formula & space group & functional & computed bandgap energy [eV] \\
\hline
orthorhombic Cs2AuTaS4 & Fddd & HSE06 hybrid DFT & 3.17 \\